r2SCAN gives CsMoO<sub>3</sub>(IO<sub>3</sub>) in Pna2<sub>1</sub> a ΔE<sub>f</sub> of -1.5 eV per atom. MS2 predicts that ordered In<sub>0.5</sub>Ga<sub>0.5</sub>Sb in C222 (remark: doubtful: it includes the strain energy of another functional's geometry) has a ΔE<sub>f</sub> of 0.0 eV per atom. rMS-RPBEl gives Ti<sub>3</sub>Li in P4/mmm a ΔE<sub>f</sub> of 0.2 eV per atom. PET-OMAD-S (machine-learned potential) gives CaMg2H6 in P4/mmm a ΔE<sub>f</sub> of -0.3 eV per atom. WC gives chalcopyrite ZnSiP<sub>2</sub> (remark: doubtful: it includes the strain energy of another functional's geometry) a ΔE<sub>f</sub> of -0.3 eV per atom. Experimentally, it has a formation enthalpy of -123.9 kJ/mol. PET-OMat-S (machine-learned potential) predicts that CdMoN2 in P63mc has a ΔE<sub>f</sub> of -0.1 eV per atom. r2SCAN predicts that InGa<sub>3</sub>NSb<sub>3</sub> in P3m1 has a ΔE<sub>f</sub> of 0.1 eV per atom. MS-PBEl gives V<sub>2</sub>Se<sub>3</sub> in R-3 (remark: doubtful: it includes the strain energy of another functional's geometry) a ΔE<sub>f</sub> of -0.7 eV per atom. PET-MAD-S 1.6 (machine-learned potential) gives orthorhombic Cu<sub>3</sub>Ge a ΔE<sub>f</sub> of 0.0 eV per atom. r2SCAN gives a randomly mixed alloy of V<sub>0.5</sub>Mo<sub>0.5</sub> in Im-3m a ΔE<sub>f</sub> of -0.1 eV per atom. OFR2 predicts that YNi<sub>2</sub>B<sub>2</sub> in C2/c (remark: doubtful: it includes the strain energy of another functional's geometry) has a ΔE<sub>f</sub> of -0.6 eV per atom. MACE-MPA-0 (machine-learned potential) gives Ba<sub>4</sub>CuAgSc<sub>2</sub>O<sub>8</sub> in I4/mmm a ΔE<sub>f</sub> of -2.0 eV per atom. PBEsol gives ordered Ba<sub>0.5</sub>Sr<sub>0.5</sub>ZrO<sub>3</sub> in Pmma (ordering with Pmma symmetry, 33% of pairs unlike) a ΔE<sub>f</sub> of -3.4 eV per atom. r2SCAN predicts that BaAl2(P2O7)2 in P-1 has a ΔE<sub>f</sub> of -2.8 eV per atom. r2SCAN gives CaIn<sub>4</sub> in Imma a ΔE<sub>f</sub> of -0.3 eV per atom. r2SCAN+U predicts that CoSn(SO<sub>4</sub>)<sub>2</sub> in P-1 has a ΔE<sub>f</sub> of -1.5 eV per atom. r2SCAN gives Y<sub>3</sub>Ru<sub>2</sub>Ge<sub>7</sub> in Cmmm a ΔE<sub>f</sub> of -0.6 eV per atom. r2SCAN predicts that Ta<sub>2</sub>Ge in I4/mcm has a ΔE<sub>f</sub> of -0.3 eV per atom. r2SCAN predicts that hematite (Fe<sub>2</sub>O<sub>3</sub>) has a ΔE<sub>f</sub> of -1.7 eV per atom. In experiments on it, the formation enthalpy is -822.2 kJ/mol (trigonal, 293 K). r2SCAN+U gives FeGeIrO6 in P-31c a ΔE<sub>f</sub> of -1.4 eV per atom. OFR2 predicts that CdTlGaSe<sub>2</sub>Te<sub>2</sub> in C2 has a ΔE<sub>f</sub> of -0.4 eV per atom. r2SCAN gives Cs<sub>2</sub>RaZn<sub>3</sub>F<sub>12</sub> in R-3m a ΔE<sub>f</sub> of -2.7 eV per atom. r2SCAN+rVV10 gives NiAs-type VTe a ΔE<sub>f</sub> of -0.6 eV per atom. PBEsol gives NbGa<sub>2</sub>O<sub>4</sub> in Imma a ΔE<sub>f</sub> of -1.8 eV per atom. SCAN predicts that W2SiGe3 in Amm2 has a ΔE<sub>f</sub> of 0.0 eV per atom. r2SCAN predicts that ScMoC<sub>2</sub> in R-3m has a ΔE<sub>f</sub> of -0.5 eV per atom. r2SCAN predicts that Ti<sub>5</sub>RhPd<sub>4</sub> in P4/mmm has a ΔE<sub>f</sub> of -0.6 eV per atom. r2SCAN predicts that ordered Cs<sub>0.25</sub>K<sub>0.25</sub>Li<sub>0.5</sub>MnAs in P4mm has a ΔE<sub>f</sub> of -0.7 eV per atom. r2SCAN gives K<sub>5</sub>TaO<sub>4</sub>Cl<sub>2</sub> in Amm2 a ΔE<sub>f</sub> of -2.3 eV per atom. HSE06, corrected for spin-orbit coupling gives α-SnO in P4/nmm a ΔE<sub>f</sub> of -1.2 eV per atom. Experimentally, it has a formation enthalpy of -68.4 kcal/mol (single crystal, 298 K). r2SCAN gives FeTe in I-4m2 a ΔE<sub>f</sub> of 0.0 eV per atom. r2SCAN predicts that Dy<sub>6</sub>NpO<sub>12</sub> in R-3 has a ΔE<sub>f</sub> of -3.8 eV per atom.